| Formula | Symmetry | System | Theory | Result |
|---|---|---|---|---|
| Sc2Y3AlN6 | P2/m | C substituting for N (next to 2 Sc and 4 Y), 1 in 12 | DFT-PBE | calculated gap between the highest occupied and lowest unoccupied levels 0.000 eV |
| theta-Al2O3 | - | N_O (site 2 of 3), substituted fraction x = 1/18 | PBE0@PBE | calculated gap between the highest occupied and lowest unoccupied levels 4.301 eV; net μ_spin per cell 1 μ_B; maximum spin magnetic moment on a single atom 0.281 μ_B |